compound  space group  system  method  remark  result
CdIn4As4S  R3m  electrons  r²SCAN + spin-orbit coupling  The undoped crystal's own electrons and holes change the coefficient by 10 μV/K or more up to 10¹⁸ per cm³ at 600 K and up to 10¹⁸ at 900 K, and the second set's often at heavier doping and lower temperature too. Those values hang on the gap, and on giving electrons and holes the same relaxation time. r2SCAN usually makes a gap too narrow. HSE06 gives these bands a gap of 0.39 eV  maximum S²σ/τ at 600 K for abs(S) ≥ 100 μV/K 1.7 ×10¹⁰ W/(m K² s); maximum S²σ/τ at 900 K for abs(S) ≥ 100 μV/K 3.4 ×10¹⁰ W/(m K² s)
FeAsP  P21/c  electrons  r²SCAN + spin-orbit coupling  The undoped crystal's own electrons and holes change the coefficient by 10 μV/K or more up to 10¹⁹ per cm³ at 600 K and up to 10²⁰ at 900 K, and the second set's often at heavier doping and lower temperature too. Those values hang on the gap, and on giving electrons and holes the same relaxation time. r2SCAN usually makes a gap too narrow  maximum power factor divided by relaxation time at 300 K 12 ×10¹⁰ W/(m K² s); maximum power factor divided by relaxation time at 600 K 32 ×10¹⁰ W/(m K² s); maximum power factor divided by relaxation time at 900 K 47 ×10¹⁰ W/(m K² s)
triclinic Bi4V2O11  P-1  conduction-band electrons  HSE06 + spin-orbit coupling  -  maximum power factor divided by relaxation time at 300 K 11 ×10¹⁰ W/(m K² s); maximum power factor divided by relaxation time at 600 K 21 ×10¹⁰ W/(m K² s); maximum power factor divided by relaxation time at 900 K 24 ×10¹⁰ W/(m K² s)
tetragonal BaBi4O6Br2  I4/mmm  conduction-band electrons  r²SCAN + spin-orbit coupling  The undoped crystal's own electrons and holes change the coefficient by 10 μV/K or more up to 10²⁰ per cm³ at 300 K, up to 10²⁰ at 600 K and up to 10²⁰ at 900 K, and the second set's often at heavier doping and lower temperature too. Those values hang on the overlap, and on giving electrons and holes the same relaxation time. r2SCAN can close a real gap  maximum power factor divided by relaxation time at 300 K 0.59 ×10¹⁰ W/(m K² s); maximum power factor divided by relaxation time at 600 K 1.9 ×10¹⁰ W/(m K² s); maximum power factor divided by relaxation time at 900 K 4.6 ×10¹⁰ W/(m K² s)
MgCdTe2  I-42d  holes  r²SCAN + spin-orbit coupling  -  maximum power factor divided by relaxation time at 300 K 7.1 ×10¹⁰ W/(m K² s); maximum power factor divided by relaxation time at 600 K 21 ×10¹⁰ W/(m K² s); maximum power factor divided by relaxation time at 900 K 37 ×10¹⁰ W/(m K² s)
monoclinic Sc3AsTe3  P21/m  p-type conduction  r²SCAN + spin-orbit coupling  The undoped crystal's own electrons and holes change the coefficient by 10 μV/K or more up to 10²⁰ per cm³ at 300 K, up to 10²¹ at 600 K and up to 10²¹ at 900 K, and the second set's often at heavier doping and lower temperature too. Those values, of which some even have their sign reversed, hang on the overlap, and on giving electrons and holes the same relaxation time. r2SCAN can close a real gap  maximum power factor divided by relaxation time at 300 K 1.1 ×10¹⁰ W/(m K² s); maximum power factor divided by relaxation time at 600 K 1.3 ×10¹⁰ W/(m K² s); maximum power factor divided by relaxation time at 900 K 0.94 ×10¹⁰ W/(m K² s)
monoclinic RbZn(HSeO3)2Br  P2/c  conduction-band electrons  HSE06 + spin-orbit coupling  -  maximum power factor divided by relaxation time at 300 K 4.3 ×10¹⁰ W/(m K² s); maximum power factor divided by relaxation time at 600 K 12 ×10¹⁰ W/(m K² s); maximum power factor divided by relaxation time at 900 K 18 ×10¹⁰ W/(m K² s)
cubic HoN  Fm-3m  p-type conduction  r²SCAN + spin-orbit coupling  The undoped crystal's own electrons and holes change the coefficient by 10 μV/K or more up to 10¹⁹ per cm³ at 600 K and up to 10²⁰ at 900 K, and the second set's often at heavier doping and lower temperature too. Those values, of which some even have their sign reversed, hang on the gap, and on giving electrons and holes the same relaxation time. r2SCAN usually makes a gap too narrow. In the DFT code and without spin-orbit coupling, HSE06 gives these bands a gap of 0.89 eV  maximum S²σ/τ at 300 K for abs(S) ≥ 100 μV/K 7.6 ×10¹⁰ W/(m K² s)